| crystal | space group | case | experiment | functional | result |
|---|---|---|---|---|---|
| K₂CsOCl | P4/mbm, #127 | at the lattice parameters of RbK₂OCl | - | DSH | computed minimum direct band gap 3.872 eV |
| BSe | P3̄m1, #164 | - | - | HSE06+D3(BJ) | computed minimum direct band gap 3.998 eV |
| Mg₁₀N₄SeS₃ | P1, #1 | - | - | HSE06 | computed minimum direct band gap 2.343 eV; modulus of rigidity (Hill average) 45.28 GPa; Young's modulus E in the Hill approximation 116.3 GPa; polycrystalline Poisson's ratio ν (Hill average) 0.284; longitudinal wave speed c_L in a polycrystal 7.192 km s⁻¹; speed of sound (shear waves, polycrystal) 3.951 km s⁻¹ |
| PbCd₆Te₇ (lead cadmium telluride) | R3m, #160 | - | - | HSE06 | computed minimum direct band gap 1.621 eV |
| GeSi₂ | I4̄m2, #119 | -1% (001) biaxial strain | - | M11 | computed minimum direct band gap 5.377 eV |
| InAl3N4 | Amm2 | - | - | M11 | computed minimum direct band gap 8.794 eV |
| YAgS₂ (yttrium silver sulfide) | P2/m, #10 | (1 0 0) surface plane, thickness t = 6.5 Å | - | LDA | computed minimum direct band gap 1.804 eV |
| RbAuF6 | R-3 | +1% biaxial strain in the (0001) plane | - | DD-RSH-CAM | computed minimum direct band gap 8.654 eV |
| BiSr₂SbO₆ | R3̄, #148 | - | - | vdW-DF-cx | computed minimum direct band gap 2.798 eV |
| ZnCd₄SSe₄ | R3m, #160 | - | - | r2SCAN | computed minimum direct band gap 1.093 eV |
| SrLiP (strontium lithium phosphide) | P6₃/mmc, #194 | at the lattice parameters of SrLiAs | - | HSE06 | computed minimum direct band gap 2.146 eV |
| H₄Hg₂N₂BrCl | Pmm2, #25 | biaxially strained by +2.4% in the (001) plane, cell otherwise fixed | - | DD-r2SCANH | computed minimum direct band gap 4.520 eV |
| BaSiF₆ | Fm3̄m, #225 | - | - | DD-PBE0 | computed minimum direct band gap 13.48 eV |
| Ca5SeS3Te | Cm | on the lattice of Sr5SeS3Te | - | LMBJ | computed minimum direct band gap 3.366 eV |
| ZrS₃ (zirconium sulfide) | P2₁/m, #11 | uniaxially strained by +1.5% along [010] | unstrained ZrS3 (ZrSe3 type, P21/m): smallest direct gap 2.57 eV (single crystal, E perpendicular to b, optical absorption) | HISS+SOC | computed minimum direct band gap 2.531 eV |
| antifluorite Rb₂O | - | - | - | PBEsol | computed minimum direct band gap 2.187 eV |
| Al₂CS(1 1 0) | I4̄2d, #122 | thickness t = 5.3 Å | - | rMS-RPBEl | computed minimum direct band gap 1.125 eV |
| SrNbOsGa | F-43m | - | - | CAM-B3LYP | computed minimum direct band gap 3.388 eV |
| Al₇PAs₂Sb₄ | R3m, #160 | at a pressure of 6 GPa | - | r2SCAN0 | computed minimum direct band gap 2.185 eV |
| CdMgSSe | P3m1, #156 | -0.5% (0001) biaxial strain | - | HSE06 | computed minimum direct band gap 2.384 eV |
| NaS (sodium sulfide) | P1̄, #2 | at the lattice parameters of NaSe | - | evGW@r2SCAN | computed minimum direct band gap 4.742 eV |
| C₆H₈N₂S₂ | P2₁/c, #14 | at a pressure of 4.5 GPa | - | HISS+SOC | computed minimum direct band gap 2.329 eV |
| AlBN₂ | P3m1, #156 | at a pressure of 6 GPa | - | PBEsol0 | computed minimum direct band gap 7.518 eV |
| Mg₄ZnCdO₆ (magnesium zinc cadmium oxide) | C2, #5 | uniaxially strained by +2% along [010] | - | HSE06 | computed minimum direct band gap 3.998 eV; directionally averaged hole effective mass (harmonic mean) 0.900 m₀; E(ε) − E(0) 2.945 meV/atom; longitudinal stress in uniaxial tension (+) or compression (−) 4.782 GPa |